Formula; Space group; Method; Remark; Result
AgAs₂Ga₃Se₂; P-4m2, No. 115; HSE06 + spin-orbit coupling; -; "intrinsic a-axis conductivity per unit relaxation time (σa/τ) at T = 600 K 0.00070 ×10¹⁸ per Ω m s; intrinsic a-axis conductivity per unit relaxation time (σa/τ) at T = 900 K 0.025 ×10¹⁸ per Ω m s; σc/τ (undoped, 600 K) 0.00050 ×10¹⁸ per Ω m s; σc/τ (undoped, 900 K) 0.017 ×10¹⁸ per Ω m s"
Ca₄NiO₆; R-3c, No. 167; r2SCAN+U + spin-orbit coupling; The holes are so heavy that they may hop rather than move in bands, which the calculation assumes; ratio of electrical conductivity to relaxation time at 900 K without doping 0.00014 ×10¹⁸ per Ω m s
SnGeTe2; Pnma; r2SCAN + spin-orbit coupling; The undoped crystal's own electrons and holes change the coefficient by 10 μV/K or more up to 10¹⁸ per cm³ at 300 K, up to 10¹⁹ at 600 K and up to 10²⁰ at 900 K, and the second set's often at heavier doping and lower temperature too. Those values, of which some even have their sign reversed, hang on the gap, and on giving electrons and holes the same relaxation time. r2SCAN usually makes a gap too narrow. HSE06 gives these bands a gap of 0.47 eV; "intrinsic electrical conductivity in the b direction divided by the relaxation time at 300 K 0.020 ×10¹⁸ per Ω m s; intrinsic electrical conductivity in the b direction divided by the relaxation time at 600 K 0.66 ×10¹⁸ per Ω m s; intrinsic electrical conductivity in the b direction divided by the relaxation time at 900 K 2.7 ×10¹⁸ per Ω m s"
Bi₂SrZn; I4/mmm, No. 139; HSE06 + spin-orbit coupling; -; "ratio of electrical conductivity to relaxation time at 300 K without doping 56 ×10¹⁸ per Ω m s; ratio of electrical conductivity to relaxation time at 600 K without doping 89 ×10¹⁸ per Ω m s; ratio of electrical conductivity to relaxation time at 900 K without doping 120 ×10¹⁸ per Ω m s"
CoP2; P21/c; r2SCAN + spin-orbit coupling; The undoped crystal's own electrons and holes change the coefficient by 10 μV/K or more up to 10¹⁹ per cm³ at 600 K and up to 10²⁰ at 900 K, and the second set's often at heavier doping and lower temperature too. Those values hang on the gap, and on giving electrons and holes the same relaxation time. r2SCAN usually makes a gap too narrow. HSE06 gives these bands a gap of 0.77 eV; "smallest principal value of intrinsic σ/τ at 300 K 4.9e-05 ×10¹⁸ per Ω m s; smallest principal value of intrinsic σ/τ at 600 K 0.038 ×10¹⁸ per Ω m s; smallest principal value of intrinsic σ/τ at 900 K 0.47 ×10¹⁸ per Ω m s"
Ge₃PrRh; I4mm, No. 107; hybrid DFT (HSE06); -; "intrinsic a-axis conductivity per unit relaxation time (σa/τ) at T = 300 K 400 ×10¹⁸ per Ω m s; intrinsic a-axis conductivity per unit relaxation time (σa/τ) at T = 600 K 410 ×10¹⁸ per Ω m s; intrinsic a-axis conductivity per unit relaxation time (σa/τ) at T = 900 K 410 ×10¹⁸ per Ω m s; σc/τ (undoped, 300 K) 360 ×10¹⁸ per Ω m s; σc/τ (undoped, 600 K) 370 ×10¹⁸ per Ω m s; σc/τ (undoped, 900 K) 370 ×10¹⁸ per Ω m s"
BaCaZnTe3; Cmcm; r2SCAN + spin-orbit coupling; -; ratio of electrical conductivity to relaxation time at 900 K without doping 0.00064 ×10¹⁸ per Ω m s
Y2GeTaN5; Cmc21; HSE06 + spin-orbit coupling; -; "ratio of electrical conductivity to relaxation time at 600 K without doping 6.4e-05 ×10¹⁸ per Ω m s; ratio of electrical conductivity to relaxation time at 900 K without doping 0.0048 ×10¹⁸ per Ω m s"